Computed values

Calculations on Mg2TiSnO6 (R3) with r2SCAN yield a CV at 50 K of 12 J/(mol K), a CV at 100 K of 55 J/(mol K), a CV at 200 K of 139 J/(mol K), a CV at 298 K of 184 J/(mol K), a CV at 600 K of 230 J/(mol K) and a CV at 1000 K of 242 J/(mol K).

With r2SCAN+rVV10, we obtain for C4H10CdCl4F6N2 (C2/c) a CV at 50 K of 119 J/(mol K), a CV at 100 K of 200 J/(mol K), a CV at 200 K of 284 J/(mol K), a CV at 298 K of 338 J/(mol K), a CV at 600 K of 462 J/(mol K) and a CV at 1000 K of 548 J/(mol K).

Calculations on AlMoO(PO4)2 (P4/ncc) with r2SCAN+U yield a CV at 50 K of 35 J/(mol K), a CV at 100 K of 83 J/(mol K), a CV at 200 K of 156 J/(mol K), a CV at 298 K of 204 J/(mol K), a CV at 600 K of 276 J/(mol K) and a CV at 1000 K of 304 J/(mol K).

Calculations on Mg3MnSe4 (Pmn21) with r2SCAN+rVV10 yield a CV at 50 K of 60.8 J/(mol K), a CV at 100 K of 117.6 J/(mol K), a CV at 200 K of 168.8 J/(mol K), a CV at 298 K of 184.8 J/(mol K), a CV at 600 K of 196.0 J/(mol K) and a CV at 1000 K of 198.4 J/(mol K).

With r2SCAN+rVV10, we obtain for pentahydrite (MgSO4·5H2O) a CV at 50 K of 42 J/(mol K), a CV at 100 K of 107 J/(mol K), a CV at 200 K of 202 J/(mol K), a CV at 298 K of 267 J/(mol K), a CV at 600 K of 363 J/(mol K) and a CV at 1000 K of 420 J/(mol K).

Calculations on grumiplucite (Bi2HgS4) with r2SCAN+rVV10 yield a CV at 50 K of 67.9 J/(mol K), a CV at 100 K of 114.8 J/(mol K), a CV at 200 K of 153.3 J/(mol K), a CV at 298 K of 163.8 J/(mol K), a CV at 600 K of 171.5 J/(mol K) and a CV at 1000 K of 173.6 J/(mol K).

With r2SCAN, we obtain for Sr3O2(SO4) (Cmc21) a CV at 50 K of 56 J/(mol K), a CV at 100 K of 104 J/(mol K), a CV at 200 K of 157 J/(mol K), a CV at 298 K of 187 J/(mol K), a CV at 600 K of 226 J/(mol K) and a CV at 1000 K of 240 J/(mol K).

With r2SCAN, we obtain for Sr2ZnCoO2Se2 (P3m1) a CV at 50 K of 56.0 J/(mol K), a CV at 100 K of 114.4 J/(mol K), a CV at 200 K of 162.4 J/(mol K), a CV at 298 K of 180.0 J/(mol K), a CV at 600 K of 193.6 J/(mol K) and a CV at 1000 K of 197.6 J/(mol K).

With r2SCAN, we obtain for Sr5(AsO4)3Cl (P63/m) a CV at 50 K of 107 J/(mol K), a CV at 100 K of 227 J/(mol K), a CV at 200 K of 349 J/(mol K), a CV at 298 K of 410 J/(mol K), a CV at 600 K of 485 J/(mol K) and a CV at 1000 K of 508 J/(mol K).

With r2SCAN+rVV10, we obtain for Hg2GeSe4 (I-4) a CV at 50 K of 79.1 J/(mol K), a CV at 100 K of 128.8 J/(mol K), a CV at 200 K of 159.6 J/(mol K), a CV at 298 K of 167.3 J/(mol K), a CV at 600 K of 172.9 J/(mol K) and a CV at 1000 K of 173.6 J/(mol K).

Calculations on NaLaCoWO6 (P21) with r2SCAN+U yield a CV at 50 K of 37 J/(mol K), a CV at 100 K of 95 J/(mol K), a CV at 200 K of 165 J/(mol K), a CV at 298 K of 199 J/(mol K), a CV at 600 K of 233 J/(mol K) and a CV at 1000 K of 243 J/(mol K).

Calculations on 6H-Ba3Cr2MoO9 with r2SCAN+U yield a CV at 50 K of 51 J/(mol K), a CV at 100 K of 128 J/(mol K), a CV at 200 K of 238 J/(mol K), a CV at 298 K of 296 J/(mol K), a CV at 600 K of 351 J/(mol K) and a CV at 1000 K of 364 J/(mol K).

With r2SCAN, we obtain for MgScO(BO3) (Pnma) a CV at 50 K of 8.4 J/(mol K), a CV at 100 K of 36.4 J/(mol K), a CV at 200 K of 85.4 J/(mol K), a CV at 298 K of 114.1 J/(mol K), a CV at 600 K of 151.2 J/(mol K) and a CV at 1000 K of 165.2 J/(mol K).

Calculations on BaMg2Sb2 (P-3m1) with r2SCAN+rVV10 yield a CV at 50 K of 49.0 J/(mol K), a CV at 100 K of 88.0 J/(mol K), a CV at 200 K of 112.5 J/(mol K), a CV at 298 K of 119.0 J/(mol K), a CV at 600 K of 123.5 J/(mol K) and a CV at 1000 K of 124.0 J/(mol K).

With r2SCAN, we obtain for K2Zr(BO3)2 (R-3m) a CV at 50 K of 34 J/(mol K), a CV at 100 K of 91 J/(mol K), a CV at 200 K of 153 J/(mol K), a CV at 298 K of 187 J/(mol K), a CV at 600 K of 238 J/(mol K) and a CV at 1000 K of 258 J/(mol K).

With r2SCAN, we obtain for HfFeGe (P-62m) a CV at 50 K of 18.6 J/(mol K), a CV at 100 K of 45.3 J/(mol K), a CV at 200 K of 64.8 J/(mol K), a CV at 298 K of 69.9 J/(mol K), a CV at 600 K of 73.5 J/(mol K) and a CV at 1000 K of 74.4 J/(mol K).

With r2SCAN, we obtain for Li2TaO3 (C2/m) a CV at 50 K of 13.2 J/(mol K), a CV at 100 K of 41.4 J/(mol K), a CV at 200 K of 90.0 J/(mol K), a CV at 298 K of 115.2 J/(mol K), a CV at 600 K of 139.2 J/(mol K) and a CV at 1000 K of 145.8 J/(mol K).

Calculations on LiCrW2O8 (C2/c) with r2SCAN+U yield a CV at 50 K of 24 J/(mol K), a CV at 100 K of 76 J/(mol K), a CV at 200 K of 164 J/(mol K), a CV at 298 K of 215 J/(mol K), a CV at 600 K of 271 J/(mol K) and a CV at 1000 K of 288 J/(mol K).

With r2SCAN, we obtain for G-phase Ti6Co16Si7 a CV at 50 K of 72 J/(mol K), a CV at 100 K of 296 J/(mol K), a CV at 200 K of 545 J/(mol K), a CV at 298 K of 629 J/(mol K), a CV at 600 K of 699 J/(mol K) and a CV at 1000 K of 713 J/(mol K).

Calculations on CaBi2SnO8 (Cmmm) with r2SCAN yield a CV at 50 K of 42 J/(mol K), a CV at 100 K of 104 J/(mol K), a CV at 200 K of 191 J/(mol K), a CV at 298 K of 235 J/(mol K), a CV at 600 K of 280 J/(mol K) and a CV at 1000 K of 292 J/(mol K).

Measurements on BaTiO3 (tetragonal, P4mm) find a heat capacity of 102 J/(mol K). Calculations on rhombohedral barium titanium oxide (BaTiO3) (R3m) with r2SCAN yield a CV at 50 K of 15.5 J/(mol K), a CV at 100 K of 43.5 J/(mol K), a CV at 200 K of 82.0 J/(mol K), a CV at 298 K of 100.0 J/(mol K), a CV at 600 K of 117.5 J/(mol K) and a CV at 1000 K of 122.0 J/(mol K).

With r2SCAN+rVV10, we obtain for Mg3In2Se6 (R3) a CV at 50 K of 96 J/(mol K), a CV at 100 K of 174 J/(mol K), a CV at 200 K of 238 J/(mol K), a CV at 298 K of 256 J/(mol K), a CV at 600 K of 270 J/(mol K) and a CV at 1000 K of 273 J/(mol K).

With r2SCAN+rVV10, we obtain for hexagonal antiperovskite Ba3BiN a CV at 50 K of 70.0 J/(mol K), a CV at 100 K of 97.0 J/(mol K), a CV at 200 K of 114.0 J/(mol K), a CV at 298 K of 119.5 J/(mol K), a CV at 600 K of 123.5 J/(mol K) and a CV at 1000 K of 124.0 J/(mol K).

Calculations on ErCd (Pm-3m) with r2SCAN yield a CV at 50 K of 31.2 J/(mol K), a CV at 100 K of 43.8 J/(mol K), a CV at 200 K of 48.2 J/(mol K), a CV at 298 K of 49.2 J/(mol K), a CV at 600 K of 49.6 J/(mol K) and a CV at 1000 K of 49.8 J/(mol K).

With r2SCAN+rVV10, we obtain for C2H5CdN3O5S (P-1) a CV at 50 K of 53 J/(mol K), a CV at 100 K of 104 J/(mol K), a CV at 200 K of 158 J/(mol K), a CV at 298 K of 204 J/(mol K), a CV at 600 K of 298 J/(mol K) and a CV at 1000 K of 352 J/(mol K).

Calculations on Ba4YMn3O12 (R-3m) with r2SCAN+U yield a CV at 50 K of 92 J/(mol K), a CV at 100 K of 198 J/(mol K), a CV at 200 K of 336 J/(mol K), a CV at 298 K of 406 J/(mol K), a CV at 600 K of 470 J/(mol K) and a CV at 1000 K of 488 J/(mol K).

Calculations on melilite-type Ba2ZnGe2O7 with r2SCAN yield a CV at 50 K of 58 J/(mol K), a CV at 100 K of 122 J/(mol K), a CV at 200 K of 196 J/(mol K), a CV at 298 K of 234 J/(mol K), a CV at 600 K of 278 J/(mol K) and a CV at 1000 K of 292 J/(mol K).

With r2SCAN, we obtain for NiCr5S8 (P2/m) a CV at 50 K of 42 J/(mol K), a CV at 100 K of 151 J/(mol K), a CV at 200 K of 272 J/(mol K), a CV at 298 K of 309 J/(mol K), a CV at 600 K of 339 J/(mol K) and a CV at 1000 K of 346 J/(mol K).

Calculations on BiAl2Te4 (P4/nnc) with r2SCAN+rVV10 yield a CV at 50 K of 80.5 J/(mol K), a CV at 100 K of 122.5 J/(mol K), a CV at 200 K of 154.7 J/(mol K), a CV at 298 K of 164.5 J/(mol K), a CV at 600 K of 172.2 J/(mol K) and a CV at 1000 K of 173.6 J/(mol K).

With r2SCAN, we obtain for Y6PtO12 (R-3) a CV at 50 K of 53 J/(mol K), a CV at 100 K of 158 J/(mol K), a CV at 200 K of 308 J/(mol K), a CV at 298 K of 380 J/(mol K), a CV at 600 K of 446 J/(mol K) and a CV at 1000 K of 464 J/(mol K).

With r2SCAN, we obtain for NaGe2N3 (Cmc21) a CV at 50 K of 10.8 J/(mol K), a CV at 100 K of 41.4 J/(mol K), a CV at 200 K of 82.8 J/(mol K), a CV at 298 K of 106.2 J/(mol K), a CV at 600 K of 134.4 J/(mol K) and a CV at 1000 K of 144.0 J/(mol K).

With r2SCAN+rVV10, we obtain for nickel(II) thiocyanate (Ni(SCN)2) (C2/m) a CV at 50 K of 22.4 J/(mol K), a CV at 100 K of 62.3 J/(mol K), a CV at 200 K of 107.1 J/(mol K), a CV at 298 K of 128.1 J/(mol K), a CV at 600 K of 150.5 J/(mol K) and a CV at 1000 K of 161.7 J/(mol K).